Simulation summary

Within SevenNet-l3i5 (machine-learned potential), NbGeC$_{2}$ (space group P3m1, no. 156) is found to have a G$_{VRH}$ of 67.15 GPa, a Hill-averaged Young's modulus of 178.9 GPa, a single-crystal elastic constant C11 of 282.8 GPa, a single-crystal elastic constant C12 of 118.1 GPa, a single-crystal elastic constant C13 of 122.3 GPa and a single-crystal elastic constant C33 of 307.3 GPa. Within rigid-ion Morse (force field), NiMg$_{2}$O$_{3}$ (space group P$\bar{3}$m1, no. 164) is found to have a G$_{VRH}$ of 105.6 GPa, a Hill-averaged Young's modulus of 264.1 GPa, a single-crystal elastic constant C11 of 319.0 GPa, a single-crystal elastic constant C12 of 106.3 GPa, a single-crystal elastic constant C13 of 103.6 GPa and a single-crystal elastic constant C33 of 321.4 GPa. Co$_{3}$GeO$_{4}$ (space group I$\bar{4}$2m, no. 121) was studied in SevenNet-0 (machine-learned potential), where its G$_{VRH}$ equals 14.39 GPa, its Hill-averaged Young's modulus equals 41.26 GPa, its single-crystal elastic constant C11 equals 123.6 GPa, its single-crystal elastic constant C12 equals 94.84 GPa, its single-crystal elastic constant C13 equals 90.58 GPa and its single-crystal elastic constant C33 equals 130.6 GPa. Within PBEsol, calcium metavanadate (CaV$_{2}$O$_{6}$) (space group C2/m, no. 12) is found to have a G$_{VRH}$ of 26.81 GPa, a Hill-averaged Young's modulus of 61.13 GPa, a Poisson's ratio (Voigt–Reuss–Hill average) of 0.140, a longitudinal acoustic velocity (polycrystalline average) of 4.604 km s⁻¹ and a speed of sound (shear waves, polycrystal) of 2.979 km s⁻¹. Hf2ZnN (space group Cmcm) was studied in PET-OMat-S (machine-learned potential), where its G$_{VRH}$ equals 92.42 GPa, its Hill-averaged Young's modulus equals 230.2 GPa, its Poisson's ratio (Voigt–Reuss–Hill average) equals 0.246, its longitudinal acoustic velocity (polycrystalline average) equals 4.787 km s⁻¹, its speed of sound (shear waves, polycrystal) equals 2.780 km s⁻¹ and its Debye temperature from elastic constants equals 371.2 K. dizirconium silicide (Zr$_{2}$Si) (space group P4/nmm, no. 129) was studied in PET-MAD-S 1.6 (machine-learned potential), where its G$_{VRH}$ equals 48.02 GPa, its Hill-averaged Young's modulus equals 125.7 GPa, its single-crystal elastic constant C11 equals 133.5 GPa, its single-crystal elastic constant C12 equals 103.2 GPa, its single-crystal elastic constant C13 equals 74.78 GPa and its single-crystal elastic constant C33 equals 226.6 GPa. Within SevenNet-0 (machine-learned potential), GaTiZrC (space group Pm, no. 6) (1/1 SL) is found to have a G$_{VRH}$ of 50.16 GPa, a Hill-averaged Young's modulus of 132.7 GPa, a Poisson's ratio (Voigt–Reuss–Hill average) of 0.322, a longitudinal acoustic velocity (polycrystalline average) of 5.689 km s⁻¹, a speed of sound (shear waves, polycrystal) of 2.913 km s⁻¹ and a Debye temperature from elastic constants of 389.5 K. Hf$_{4}$CN$_{3}$ (space group Cmmm, no. 65) was studied in PET-OMAD-S (machine-learned potential), where its G$_{VRH}$ equals 167.1 GPa, its Hill-averaged Young's modulus equals 412.3 GPa, its Poisson's ratio (Voigt–Reuss–Hill average) equals 0.234, its longitudinal acoustic velocity (polycrystalline average) equals 5.910 km s⁻¹, its speed of sound (shear waves, polycrystal) equals 3.484 km s⁻¹ and its Debye temperature from elastic constants equals 508.1 K.